First-principles data

Within EAM (force field), tetragonal Al4CuCo2 in I4/mmm, no. 139 is found to have a unit cell volume (14 atoms) of 199.4 Å³.